Calculations on SnPbCsI5 (Fmmm) with DFT-PBE yield a volume of the conventional unit cell (64 atoms) of 2851 Å³.

Calculations on W2Ti3O11Cl2 (P1) with r2SCAN+rVV10 yield a conventional cell volume of 1025 Å³ and a number of formula units Z of 4.

Calculations on Zn4AgRh3 (P4/mmm) with DFT-r2SCAN yield a unit cell volume (8 atoms) of 109.7 Å³ and a volume per atom of 13.71 Å³.

With MACE-MPA-0 (machine-learned potential), we obtain for RuCo (P4/mmm) a conventional cell volume of 24.80 Å³, a number of atoms in the cell of 2 and a volume per atom of 12.40 Å³.

With MACE-MPA-0 (machine-learned potential), we obtain for InZnAg2 (Cmmm) a unit-cell volume (Z = 2) of 149.7 Å³.

With MACE-MPA-0 (machine-learned potential), we obtain for SnRbP (R3m) a volume of the conventional unit cell (hexagonal axes) of 278.7 Å³, a number of atoms in the cell of 9 and a volume per atom of 30.97 Å³.

With BLYP, we obtain for Zn2Ag3In3 (P-6m2) (remark: doubtful: it relaxed to a cell whose proportions differ from the given one's by over 8%) a unit cell volume (Z = 1) of 183.7 Å³.

Calculations on AlSc2InO6 (Cm) with MACE-MPA-0 (machine-learned potential) yield a unit-cell volume of 255.0 Å³ and a number of formula units Z of 2.

With DFT-r2SCAN, we obtain for Cd2CN2Cl2 (C2/m) a unit cell volume (Z = 2) of 237.0 Å³.

Calculations on Mo3Ti (P4/mmm) with OFR2 yield a volume of the unit cell (4 atoms) of 61.45 Å³.

Calculations on ordered In0.5Ga0.5Se (P3m1) with rev-vdW-DF2 yield a unit-cell volume (8 atoms) of 218.4 Å³ and a volume per atom of 27.29 Å³.

With r2SCAN+rVV10, we obtain for Cs2NaLuF6 (Fm-3m) a unit cell volume of 704.8 Å³, a number of atoms in the cell of 40 and a volume per atom of 17.62 Å³.

Calculations on In2As3Al3N8 (Pm) with PET-OMat-S (machine-learned potential) yield a cell volume V (16 atoms) of 213.4 Å³ and a volume per atom of 13.34 Å³.

With DFT-PBEsol, we obtain for Co4Cu (I4/m) a cell volume V of 105.5 Å³ and a number of atoms in the cell of 10.

With r2SCAN+rVV10, we obtain for BiMgCs (P4/nmm) a volume of the conventional unit cell of 225.2 Å³, a number of formula units Z of 2 and a volume per atom of 37.54 Å³.

With rev-vdW-DF2, we obtain for TaAlPb2O6 (P4/mmm) a cell volume (Z = 1) of 123.6 Å³.

With PBE+D3, we obtain for Ba3MgTa2O9 (P-3m1) a unit cell volume (15 atoms) of 205.8 Å³.

With DFT-HSE06, we obtain for Ge3Si2C (P3m1) a cell volume (6 atoms) of 108.7 Å³.

Calculations on monoclinic molybdenum(IV) telluride with PBE+D3(BJ) yield a volume of the conventional unit cell of 288.5 Å³, a number of formula units Z of 4 and a volume per atom of 24.04 Å³.

With r2SCAN+U, we obtain for Cr3K2F9 (P1) a cell volume V of 200.6 Å³ and a number of formula units Z of 1.

With HSEsol, we obtain for InBNP (R3m) a unit-cell volume (hexagonal axes, Z = 3) of 162.4 Å³.

Calculations on Hg2CuPtPd2 (P4mm) with DFT-r2SCAN yield a cell volume of 193.1 Å³ and a number of atoms in the cell of 12.

Calculations on CuBiSrS3 (Cmcm) with DFT-r2SCAN yield a volume of the conventional unit cell (24 atoms) of 545.6 Å³.

With SevenNet-0 (machine-learned potential), we obtain for BiKTe2 (R-3m) a conventional cell volume (hexagonal axes) of 457.1 Å³, a number of atoms in the cell of 12 and a volume per atom of 38.09 Å³.